compound, symmetry, functional, CIE 1976 lightness, a* (CIELAB colour), b* (CIELAB color), CIELAB chroma C*
AgZrSnS₄, Imma, r2SCAN meta-GGA, 58, 2, -7, 7
Sr₄CuIn₃, Pmm2, r2SCAN meta-GGA, 74, 5, -1, 5
HoWC2, Pnma, r2SCAN meta-GGA, 74, 1, 3, 4
ordered Pd₂Sb₀.₅As₀.₅, Cmc2₁, r2SCAN meta-GGA, 80, 1, 4, 4